First-principles data

- rhombohedral Y2N (R-3m, no. 166): vdW-DF-cx density of states within about 0.2 eV of the Fermi level 1.045 states/eV per atom
- tetragonal LaCoAl5 (P4/mmm, no. 123): r2SCAN mean interband ε2 from 800 to 2500 nm 23